Task: estimate the r²SCAN result for NiIr3 (No. 166).
Answer: 3d-projected local density of states at the Fermi level per eV per nickel atom 1.25 and 5d-projected local density of states at the Fermi level per eV per iridium atom 0.83

Task: estimate the r²SCAN result for Zr2Pt2Zn (No. 127).
Answer: 4d-projected local density of states at the Fermi level per eV per zirconium atom 0.96, 5d-projected local density of states at the Fermi level per eV per platinum atom 0.16 and 3d-projected local density of states at the Fermi level per eV per zinc atom 0.010